Calculated properties

With optB88-vdW, we obtain for a (0001)-cut slab of Ti<sub>4</sub>In<sub>3</sub> (~12 Å slab cut parallel to {0001} of the hexagonal parent structure, with Ga occupying the outermost In sites) a magnetic moment of 0.2 Bohr magnetons per atom.
Calculations on Mg<sub>2</sub>NaInSe<sub>4</sub> [Cm] with r²SCAN yield a mean atomic volume of 28 Å³ per atom.
Calculations on Ba2PdGa3 [Pmm2] with r²SCAN yield an unscreened plasma frequency of 2.94 eV, a √⟨v_F²⟩ of 5.64 ×10⁵ m/s, a ρ<sub>0λ</sub> product of 36.3 ×10⁻¹⁶ Ω m², a minimum unscreened plasma frequency of 0.71 eV, a largest intraband plasma frequency of 3.78 eV and a best-axis ρλ of 20.6 ×10⁻¹⁶ Ω m².
With r²SCAN, we obtain for Ca<sub>2</sub>Cu<sub>3</sub>PdGe<sub>2</sub>P<sub>2</sub> [C2] a mean atomic volume of 17 Å³ per atom.
Calculations on ScSnF<sub>7</sub> [P2<sub>1</sub>/c] (for T = 300 K) with r²SCAN yield an intragrain lattice thermal conductivity along a for a grain size of 100 nm of 1.6 W/mK, a b-axis lattice thermal conductivity of a single 100 nm grain of 1.9 W/mK and an intragrain lattice thermal conductivity along c for a grain size of 100 nm of 1.8 W/mK.
Calculations on Ca<sub>2</sub>Au<sub>4</sub>AlSi<sub>3</sub> [P-4m2] with r²SCAN yield an ε<sub>2</sub> at 3 eV excluding the intraband (Drude) term of 11 and an ε<sub>2</sub> at 5 eV excluding the intraband (Drude) term of 6.1.
Calculations on Ta<sub>2</sub>CrRuN<sub>2</sub> [P4mm] with PBEsol yield a density of states N(E) averaged over approximately E<sub>F</sub> ± 0.4 eV of 0.810 states/eV per atom, a highest Γ-point phonon frequency of the simulation cell of 618.0 1/cm and a ΔH<sub>mix</sub> relative to TaCrN (P4/nmm) and TaRuN (P4/nmm) of 12.77 meV per atom.
Calculations on Sr<sub>2</sub>IrZn [Amm2] with r²SCAN yield a bare intraband plasma frequency ħω_p of 3.40 eV, a lowest principal unscreened plasma frequency of 2.42 eV, a lowest plasmon frequency of 6.59 eV, a quasi-static Q<sub>LSPR</sub> (−ε<sub>1</sub>/ε<sub>2</sub>) at 633 nm of 0.14, an opaque-surface solar absorptance α<sub>sol</sub> of 50 % and a daylight transmission at 10 nm thickness of 36 %.